## NaSm2Rh2 in Immm
GGA-PBEsol results
Hubbard-I promotion energy of an f electron into empty conduction states: 5.3 eV